Calculated properties

* BaNiSnGe$_{2}$ (Fmm2): DFT (PBEsol) volume of the unit cell (Z = 4) 428.6 Å³
* LiBaBi (P4/nmm): r²SCAN+rVV10 volume of the unit cell 193.3 Å³, number of formula units Z 2